Computed values

According to r²SCAN+rVV10, the (101) surface of CuHg2GaTe4 (space group I-42m) (ending in half a plane of Cu over Te) has a half the trace of the surface stress tensor (tensile positive) of 0.0 N/m.

According to r²SCAN, the (0001) hexagonal HfZrN₂ surface (space group P6₃/mmc, hexagonal) (outermost layer a half layer of Zr, subsurface N) has a half the trace of the surface stress tensor (tensile positive) of 0.2 N/m.

According to r²SCAN, the (100) alpha-La₃Al₁₁ surface (outermost layer La₃Al₁₁, subsurface La₃Al₁₁) has a half the trace of the surface stress tensor (tensile positive) of 1.7 N/m.

At the r²SCAN level, the (001) beta-MoGe₂ surface (space group I4/mmm, tetragonal) (outermost layer Ge, subsurface Mo) shows a half the trace of the surface stress tensor (tensile positive) of 1.5 N/m.

At the r²SCAN level, the (100) surface of La2RhGa (space group P21/m) (ending in Ga over La) shows a half the trace of the surface stress tensor (tensile positive) of 0.3 N/m.

At the r²SCAN level, the (111̄) monoclinic Cr₅S₈ surface (space group C2/m, monoclinic) (outermost layer S, subsurface S and Cr) shows a half the trace of the surface stress tensor (tensile positive) of 0.9 N/m.

According to r²SCAN, the (111) cubic GdRh₂ surface (space group Fd3̄m, cubic) (outermost layer a half layer of Rh, subsurface Gd) has a half the trace of the surface stress tensor (tensile positive) of 2.7 N/m.

According to r²SCAN, the (100) orthorhombic La₂RhAu surface (space group Amm2, orthorhombic) (outermost layer a half layer of LaRh, subsurface LaAu) has a half the trace of the surface stress tensor (tensile positive) of 0.9 N/m.

According to r²SCAN, the (100) cubic ScCu₄Sn surface (space group F4̄3m, cubic) (outermost layer a half layer of Sc, subsurface 2 Cu) has a half the trace of the surface stress tensor (tensile positive) of 1.9 N/m.

At the r²SCAN level, the (103) surface of Ca2Co6P5 (space group I4/mmm) (ending in half a plane of Co over half a plane of P, P, half a plane of Co and P) shows a half the trace of the surface stress tensor (tensile positive) of 0.5 N/m.

According to r²SCAN+U+rVV10, the (10-1) surface of CsWCl6 (space group C2/c) (ending in Cl over Cl and Cl) has a half the trace of the surface stress tensor (tensile positive) of 0.1 N/m.

According to r²SCAN, the (010) surface of MnFeGe (space group Pmmn) (ending in MnFeGe over MnFeGe) has a half the trace of the surface stress tensor (tensile positive) of 1.2 N/m.

At the r²SCAN level, the (010) orthorhombic Bi₂Al₄O₉ surface (space group Pbam, orthorhombic) (outermost layer Bi (out of BiAl), subsurface 2 O, Al (out of BiAl), O, O, Al₂O, O, O, BiAl, 2 O, 2 O, BiAl and O) shows a half the trace of the surface stress tensor (tensile positive) of 1.8 N/m.

According to r²SCAN+rVV10, the (110) surface of InTeS (space group P21/c) (ending in Te over 2 S) has a half the trace of the surface stress tensor (tensile positive) of 0.8 N/m.

At the r²SCAN level, the (110) tetragonal Mg₃Ag₄ surface (space group I4/mmm, tetragonal) (outermost layer Mg₃Ag₄, subsurface Mg₃Ag₄) shows a half the trace of the surface stress tensor (tensile positive) of 1.0 N/m.

According to r²SCAN, the (0001) hexagonal Na₃As surface (space group P6₃/mmc, hexagonal) (outermost layer Na, subsurface NaAs) has a half the trace of the surface stress tensor (tensile positive) of 0.6 N/m.